Calculated properties

CaInNiO4 (space group P2_12_12_1, No. 19) by PBE+U => unit cell volume 380.8 Å³, number of atoms in the cell 28
Y2AuIr (space group Fm-3m, No. 225) by PET-MAD-S 1.6 (machine-learned potential) => unit cell volume 343.4 Å³, number of formula units Z 4
VO (space group P6_3/mmc, No. 194) by r2SCAN => unit cell volume (Z = 2) 38.72 Å³, volume per atom 9.680 Å³
chalcopyrite AgAlS2 (space group I-42d, No. 122) by HSE06 => unit cell volume 341.5 Å³, number of formula units Z 4
InAl3AsP3 (space group Pmm2, No. 25) by r2SCAN => unit cell volume 178.1 Å³, number of formula units Z 1
V7Cr (space group I4/mmm, No. 139) by r2SCAN => unit cell volume (Z = 2) 207.6 Å³
defect chalcopyrite HgGa2S4 by r2SCAN => unit cell volume 320.2 Å³, number of formula units Z 2, volume per atom 22.87 Å³
HgI (space group Fm-3m) by rev-vdW-DF2 => unit cell volume 268.5 Å³, number of atoms in the cell 8, volume per atom 33.56 Å³
SiSn (space group R3m, No. 160) by GFN1-xTB (tight binding) => unit cell volume (hexagonal axes) 656.2 Å³, number of formula units Z 12
akimotoite (MgSiO3) (space group R-3) by PBE => unit cell volume (hexagonal axes, 30 atoms) 273.6 Å³
BaNa2S2 (space group P-3m1, No. 164) by r2SCAN+D3(BJ) => unit cell volume 133.4 Å³, number of formula units Z 1, volume per atom 26.68 Å³
MnZn2As2 (space group Ima2) by r2SCAN => unit cell volume (40 atoms) 798.8 Å³
2H-CuGaO2 (space group P6_3/mmc, No. 194) by r2SCAN+D3(BJ)-ATM => unit cell volume (Z = 2) 86.49 Å³, volume per atom 10.81 Å³
Li2MgMn3O8 (space group R-3m, No. 166) by PBE => unit cell volume (hexagonal axes) 423.1 Å³, number of formula units Z 3
MnCrSbO6 (space group P-42_1m, No. 113) by r2SCAN+U => unit cell volume 185.9 Å³, number of atoms in the cell 18
RhTi2Te4 (space group P-3m1, No. 164) by r2SCAN+D4 => unit cell volume (Z = 1) 167.5 Å³
LaMnF6 (space group P2_1/m, No. 11) by r2SCAN+U => unit cell volume 216.0 Å³, number of formula units Z 2, volume per atom 13.50 Å³
Hf4Zr2CS5 (space group Cm, No. 8) by MACE-MPA-0 (machine-learned potential) (remark: doubtful: this method may have relaxed the cell to another structure than the given one) => unit cell volume 408.4 Å³, number of atoms in the cell 24
Fr2PdBr6 (space group Fm-3m, No. 225) by PBEsol => unit cell volume 1233 Å³, number of formula units Z 4
Hf5ZrO2 (space group C2, No. 5) by SG4 => unit cell volume 269.5 Å³, number of formula units Z 2
orthorhombic GdVO3 by r2SCAN+U => unit cell volume 230.6 Å³, number of atoms in the cell 20, volume per atom 11.53 Å³
BiSbSe2S (space group R3m, No. 160) by r2SCAN+rVV10 => unit cell volume (hexagonal axes, Z = 3) 406.5 Å³
Sc2MgPo2Te2 (space group R-3m, No. 166) by r2SCAN+rVV10 => unit cell volume (hexagonal axes) 637.8 Å³, number of atoms in the cell 21
BaZr4Re3Bi (space group P4/nmm, No. 129) by PBEsol => unit cell volume (Z = 2) 412.7 Å³